First-principles data

| Crystal | Space group | Theory | Result |
|---|---|---|---|
| K3LaBr6 | Fm-3m | SevenNet-0 (machine-learned potential) | unit cell volume 1773 Å³; number of formula units Z 4; volume per atom 44.34 Å³ |
| BeSiAs2 | Pca21 | hybrid DFT (HSE06) | unit cell volume (Z = 8) 602.9 Å³ |